r²SCAN+rVV10 run on BaPtBiAs in Cmcm finished: ⟨q_Bader⟩(Ba) = 1.29 e, ⟨q_Bader⟩(Pt) = -0.69 e, ⟨q_Bader⟩(Bi) = -0.50 e, ⟨q_Bader⟩(As) = -0.11 e
r²SCAN+rVV10 with HSE06 band edges run on monolayer antimonene on Nb2CS2 (remark: this method failed a lab check: a barrier's change between two contacts, against spectra) finished: electron injection barrier = 1.597 eV, hole injection barrier = -0.128 eV
r2SCAN run on HfMnGe in P-62m finished: ⟨q_Bader⟩(Hf) = 1.43 e, ⟨q_Bader⟩(Mn) = 0.15 e, ⟨q_Bader⟩(Ge) = -1.58 e
r2SCAN run on Zr6CoGe2 in P-62m finished: EFG Vzz (Co) = 8.29 ×10²¹ V/m², (Vxx − Vyy)/Vzz at the Co site = 0.00, abs(CQ) for Co = 84.2 MHz, highest pure quadrupole resonance frequency of cobalt = 18.1 MHz, EFG Vzz (Ge) = 5.20 ×10²¹ V/m², (Vxx − Vyy)/Vzz at the Ge site = 0.00